- MgAl2S4 (magnesium aluminum sulfide) (space group R-3m, #166), Si at the Al position: DD-RSH-CAM transition level above valence band (+1/-1) 2.36 eV, transition level below conduction band (+1/-1) 1.39 eV
- alpha-PbO (space group P4/nmm, #129), Bi at the Pb position: DFT-HSE06 (remark: further charges may be stable) transition level above valence band (+1/0) 1.94 eV, transition level below conduction band (+1/0) 0.02 eV